[GGA-PBEsol] Co2PtNi4 (Imm2): unit-cell volume (14 atoms) = 156.6 Å³
[r2SCAN meta-GGA] orthorhombic TbRhGe (Pnma): unit-cell volume (Z = 4) = 225.0 Å³
[r2SCAN meta-GGA] Ag2PbHfO4 (P-3m1): unit-cell volume = 129.9 Å³, number of formula units Z = 1
[PET-OMat-S (machine-learned potential)] tetragonal Cu2ZnGeTe4 (I-42m): unit-cell volume (16 atoms) = 448.1 Å³
[GGA-PBEsol] tetragonal Ta8W (I4/mmm): unit-cell volume = 312.8 Å³, number of formula units Z = 2
[GGA-PBEsol] La2C2Se (C2/c): unit-cell volume (Z = 4) = 420.0 Å³
[r2SCAN meta-GGA] tetragonal Be2SiO4 (I-4): unit-cell volume (Z = 2) = 119.3 Å³, volume per atom = 8.520 Å³
[r2SCAN+D4] tetragonal MgZnSiAl2 (I4mm): unit-cell volume = 174.1 Å³, number of atoms in the cell = 10
[r2SCAN+rVV10] CsCl-type RuAl: unit-cell volume (2 atoms) = 26.36 Å³, volume per atom = 13.18 Å³
[HSE06 hybrid DFT] trigonal AgCuBr6 (P312): unit-cell volume (Z = 1) = 206.8 Å³
[r2SCAN meta-GGA] cubic Cs2CuInI6 (Fm-3m): unit-cell volume (40 atoms) = 1591 Å³
[r2SCAN meta-GGA] thortveitite-type Mg2As2O7 (C2/m): unit-cell volume (22 atoms) = 259.6 Å³